| Crystal | Symmetry | System | Theory | Result |
|---|---|---|---|---|
| Ti2Te3 | R-3c | double counting: fixed, bands: r2scan, kelvin: 600 | r2SCAN+DMFT at 600 K with a fixed double counting | share of the density of states projected onto magnetic ions at the poorer gap edge in dynamical mean-field theory (0 if there is no gap or a wide band sets it) 0.00 %; electronic heat capacity coefficient by DMFT 19.5 mJ/(mol K²) |
| monoclinic Bi5Tl7 | Cm, no. 8 | - | r2SCAN+rVV10, quasi-harmonic to first order, at constant pressure, with the electrons' part, if any | r2SCAN isobaric heat capacity at 300 K 311 J/(mol K) |